Simulation summary

We ran r2SCAN on FeZn6 (Fm-3m, #225) (nonmagnetic calculation) and found that its density of electronic states g(E) within roughly 0.4 eV on either side of the Fermi level is 0.433 states/eV per atom and its E − EFM (reference started ferromagnetic) is 349.0 meV per Fe atom. We ran r2SCAN+rVV10 with HSE06 band edges on Va(Cs) in CsDyS4 (P4/nbm, #125) (remark: 4f levels left out) and found that its (0/−1) charge transition level above the VBM is 0.08 eV and its (0/−1) charge transition level below the CBM is 1.91 eV. We ran PBE+D3 on cubic KNbO3 and found that its lattice constant a is 4.004 Å. Measurements on it find a = 4.018 Å (cubic perovskite). When VF3 (Pm-3m) (spins parallel) is calculated with AM05, the density of electronic states g(E) within roughly 0.4 eV on either side of the Fermi level is 0.592 states/eV per atom, the electron spin polarization in an energy window around EF is 99.93 % and the maximum local spin moment is 1.590 μB. When Cr2Ir2Ni5 (P-1, #2) is calculated with r2SCAN, the net magnetization is 0.0 μ_B/atom. We ran r2SCAN on amorphous B5C10Fe69Ta16 (remark: a learned potential made the glass) and found that its specific heat capacity in the harmonic approximation at 500 K is 0.347 J/(g K) and its specific heat capacity in the harmonic approximation at 600 K is 0.352 J/(g K). We ran r2SCAN on Fe4Pd5 (I4/mmm) and found that its shortest Fe–Fe distance is 2.57 Å and its Fe–Pd nearest-neighbor distance is 2.61 Å. When Ag2CaSiTe4 (I-42m, #121) is calculated with r2SCAN + spin-orbit coupling, the Seebeck coefficient at zero doping and 900 K with 1/τ(E) ∝ DOS(E) is 183 uV/K. We ran r2SCAN on YZr2Al6 (P6/mmm) and found that its average interband ε₂ between 800 and 2500 nm is 22. We ran r2SCAN on ZrCrP (P4/nmm) and found that its fractional change in magnetic moment per fractional change in volume is 1.80 and its bulk modulus is 141 GPa. We ran r2SCAN on Sc3Ni2IrSn3 (P-62m) and found that its modulus of rigidity (G) is 51.6 GPa, its Young's modulus of elasticity is 136 GPa, its Poisson's ratio (μ) is 0.31, its D_calc is 8.10 g/cc, its bulk modulus is 117 GPa and its AU is 1.6. When CCu3LaO5 (P-1, #2) is calculated with r2SCAN+rVV10, the E_form is -1.7 eV/atom. When Ag2Cl3HgI (Cm, #8) is calculated with r2SCAN+rVV10 shifted to the HSE06 gap, the n(0) is 2.18, the ε_inf is 4.74, the refractive index at a wavelength of 589 nm is 2.30, the long-wavelength birefringence is 0.263, the Δn at 589 nm is 0.342 and the direct absorption edge (α = 1 μm⁻¹) is 2.72 eV. We ran r2SCAN on InHfF6 (Fm-3m) and found that its pressure coefficient of the band gap dE_g/dP is -32.4 meV/GPa, its calculated dE_g/d ln V is 1.94 eV, its calculated logarithmic volume derivative of the minimum direct bandgap is 1.19 eV, its fractional change in magnetic moment per fractional change in volume is 0.44 and its bulk modulus is 59.9 GPa. We ran r2SCAN on Au8Y (I4/mmm, #139) and found that its zz component of the Y electric-field-gradient tensor in its principal axis system is -3.49 ×10²¹ V/m² and its electric field gradient asymmetry η at the yttrium nucleus is 0.00. We ran HISS on Cu2HgIn2Se3S2 (Cm) and found that its average volume per atom is 24 Å^3/atom. We ran r2SCAN+rVV10 on CdTe2 (Pnnm, #58) and found that its average volume per atom is 32 Å^3/atom. We ran r2SCAN on As3SiTi2 (P-4m2, #115) and found that its average volume per atom is 16 Å^3/atom. When BaWO2F4 (P2/c) is calculated with r2SCAN shifted to the HSE06 gap, the n(0) is 1.69, the ε_inf is 2.86, the refractive index at a wavelength of 589 nm is 1.71, the long-wavelength birefringence is 0.043, the Δn at 589 nm is 0.048 and the Vd is 47. We ran r2SCAN+rVV10 with HSE06 band edges on rhombohedral AlF3(01-12) grown on orthorhombic Ca2Ge(001) and found that its valence band offset of the film with respect to the substrate is -8.04 eV and its conduction band offset of the film with respect to the substrate is 2.01 eV. We ran r2SCAN on C3P3W2Zr4 (C2/c, #15) and found that its 4d-projected electron count per Zr site in the occupied bands is 3.0, its 5d-projected electron count per W site in the occupied bands is 4.8, its centroid of the occupied W 5d PDOS (EF = 0) is -3.78 eV, its 2p-projected electron count per C site in the occupied bands is 3.3, its centroid of the occupied C 2p PDOS (EF = 0) is -4.33 eV and its 3p-projected electron count per P site in the occupied bands is 3.7. When CoNi5 (P4/mmm, #123) (+0.5% isotropic strain within the (001) plane) is calculated with r2SCAN, the average volume per atom is 11 Å^3/atom. We ran r2SCAN on the CuGe4Hf2(001) surface (Cmcm, #63) (outermost layer CuGe4Hf2, subsurface CuGe4Hf2) and found that its work function Φ is 4.4 eV. When Ni4Pd2Pt3 (C2/m, #12) is calculated with r2SCAN, the bulk resistivity times mean free path along the axis where the product is largest is 9.76 ×10⁻¹⁶ Ω m² and the degree of transport spin polarisation is 31 %.